Compound	Space group	Case	Method	Result
rhombohedral Pb₈S₃SeTe₄	R3̄m, no. 166	lithium-for-lead substitution (Li_Pb) (next to 2 S, 1 Se and 3 Te), 1 in 16	r2SCAN	a 8.788 Å; c-axis lattice parameter 21.70 Å; ⟨d⟩ from the doped site to its 6 NNs 3.046 Å; change in cell volume per atom -2.120 %
AgPtF4	I4/mcm	-	r2SCAN	ρ 7.45 g/cm3